Computed values

We ran r2SCAN+U shifted to the HSE06 gap on Mg2CrWO6 in P2_1/c, #14 and found that its computed optical absorption onset relative to E_g is 0.45 eV, its energy at which direct absorption first reaches 10 per micrometre is 2.67 eV, its absorption coefficient at 589 nm from direct transitions is 3.5 per μm and its theoretical maximum power conversion efficiency of a 0.5 μm thick solar cell from direct absorption is 18.6 %. We ran r2SCAN on Ag5PS4Cl2 in Amm2, #38 and found that its largest component of the Pockels tensor is 5.84 pm/V, its largest EO figure of merit n³r is 74.8 pm/V and its largest n³r divided by the dielectric constant along the field is 7.08 pm/V. When SrCeH4 in P4/mmm, #123 is calculated with PBEsol, the shear modulus of elasticity is 30 GPa and the modulus of elasticity in tension is 75 GPa. When SrRuSbO6 in P312 is calculated with r2SCAN shifted to the HSE06 gap, the computed optical absorption onset relative to E_g is 0.07 eV, the energy at which direct absorption first reaches 10 per micrometre is 2.96 eV, the absorption coefficient at 589 nm from direct transitions is 0.00 per μm and the theoretical maximum power conversion efficiency of a 0.5 μm thick solar cell from direct absorption is 8.3 %.